When RuRhIn2 [Fm-3m] is calculated with r2SCAN, the L* (CIELAB colour) is 76, the redness (a*) is 5, the b* coordinate in CIELAB colour space is 7 and the C* (CIELAB color) is 9.

When Zn2Hg2SSe3 [P3m1] is calculated with PBEsol, the elastic constant C44 is 17.18 GPa, the Voigt-Reuss-Hill Poisson ratio ν_VRH is 0.350, the vL (polycrystal) is 3.551 km s⁻¹, the aggregate shear-wave velocity VS is 1.705 km s⁻¹ and the elastic Debye temperature θD is 195.9 K.

We ran optB86b-vdW on OsO4 [C2/c] and found that its calculated Eg is 3.28 eV.

When S on O's site in ZnSeO3 [Pnma] (site 8d at 0.19 0.08 0.37, in the growth that favours it most) is calculated with r²SCAN with HSE06 band edges (remark: further charges may be stable), the formation energy in the +1 charge state with the Fermi level at the valence band maximum is 3.15 eV, the formation energy in the 0 charge state with the Fermi level at the valence band maximum is 4.09 eV and the formation energy in the -1 charge state with the Fermi level at the valence band maximum is 8.10 eV.

When LaAl2Si2 [P-3m1] is calculated with PBEsol, the elastic shear modulus is 41 GPa and the modulus of elasticity is 104 GPa.

When Zn2SiSe4 [I-42m] is calculated with r2SCAN, the bulk modulus B0 is 43 GPa.

We ran HSE06 on a Hf_Al center in Al7BN8 [Cm] (4b site (0.34, 0.24, 0.17)) and found that its (0/+) level relative to the valence band maximum is 3.75 eV, its (0/+) level's depth below the conduction band minimum is 1.30 eV, its (−/0) level relative to the valence band maximum is 4.11 eV, its (−/0) level's depth below the conduction band minimum is 0.95 eV, its (3−/−) level relative to the valence band maximum is 5.03 eV and its (3−/−) level's depth below the conduction band minimum is 0.03 eV.

When ordered GaSb0.75As0.25 [P-43m] is calculated with HSE06, the calculated Eg is 0.47 eV. When GaSb0.75As0.25 (alloy, F-43m) is measured, the band gap is 0.68 eV (polycrystal, 300 K, optical).

We ran r2SCAN on BaZnSn4 [Cmcm] and found that its Fermi-level DOS projected onto Ba 5d orbitals (per eV per Ba atom) is 0.32, its Fermi-level DOS projected onto Zn 3d orbitals (per eV per Zn atom) is 0.012, its Fermi-level DOS projected onto Sn 5s orbitals (per eV per Sn atom) is 0.052 and its Fermi-level DOS projected onto Sn 5p orbitals (per eV per Sn atom) is 0.40.

We ran r2SCAN on Ba4Al3Ge [Pmm2] and found that its average Bader charge of Ba is 1.11 e, its average Bader charge of Al is -0.83 e and its average Bader charge of Ge is -1.96 e.

When Zr4MoAu3 [P4/mmm] is calculated with r2SCAN, the average Bader charge of Zr is 1.44 e, the average Bader charge of Mo is -1.15 e and the average Bader charge of Au is -1.53 e.

When SrTeSe3 [Pnma] is calculated with r²SCAN+rVV10, the bulk modulus B0 is 50 GPa.

When Al2Se2S [Cc] (wavelength: 193, thickness: 2000, diameter: 80, bias: 5, gap: HSE06, bands: semilocal) is calculated with HSE06, with r²SCAN's spin-orbit correction, the calculated absorber energy bandgap (Eg) in the photodiode is 3.67 eV.

We ran r2SCAN on Hf2GaAl6 [C2/m] and found that its ρλ along the worst axis is 27.9 ×10⁻¹⁶ Ω m².

We ran r2SCAN on CoRhSi [P4/nmm] and found that its plasma energy ħω_p is 2.15 eV, its square root of the mean-square Fermi velocity is 2.46 ×10⁵ m/s, its interconnect figure of merit ρλ is 28.5 ×10⁻¹⁶ Ω m², its minimum plasma frequency is 2.07 eV, its highest plasma frequency ωp in any direction is 2.30 eV and its product of resistivity and electron mean free path along the most favourable axis is 23.9 ×10⁻¹⁶ Ω m².

We ran r2SCAN on wurtzite GaP [P6_3mc] and found that its dominant Raman mode frequency is 358 cm-1, its area fraction of the most intense Raman line in per cent is 45, its scattering efficiency of the strongest Raman line is 150 ×10⁻⁹ per cm per sr, its differential Raman cross section per unit volume summed over all lines is 330 ×10⁻⁹ per cm per sr and its Tr(ε∞)/3 is 9.19. Measurements on GaP (zincblende, F-43m) find an electronic permittivity of 9.036.